First-principles data

Ga3AlP4 [Pm, No. 6]
functional: DFT (PBEsol)
volume of the unit cell: 161.6 Å³
number of formula units Z: 1
volume per atom: 20.20 Å³

hollandite-type KIr4O8 [I4/m, No. 87]
functional: PET-OMAD-S (machine-learned potential)
volume of the unit cell (26 atoms): 313.0 Å³
volume per atom: 12.04 Å³

NaMnF4 [P21/c, No. 14]
functional: DFT (PBE)
volume of the unit cell: 163.8 Å³
number of formula units Z: 2

Si13C [I-4m2, No. 119]
functional: DFT (PBEsol)
volume of the unit cell: 515.8 Å³
number of formula units Z: 2

TaFe3Ru4 [P-6m2, No. 187]
functional: DFT (r2SCAN)
volume of the unit cell (8 atoms): 108.8 Å³

half-Heusler MgAuSn [F-43m, No. 216]
functional: DFT (r2SCAN)
volume of the unit cell (Z = 4): 267.3 Å³

CSi11 [C2, No. 5]
functional: MACE-MPA-0 (machine-learned potential)
volume of the unit cell (24 atoms): 443.8 Å³

LaPb3 [Pm-3m, No. 221]
functional: DFT (r2SCAN)
volume of the unit cell (4 atoms): 120.7 Å³
volume per atom: 30.19 Å³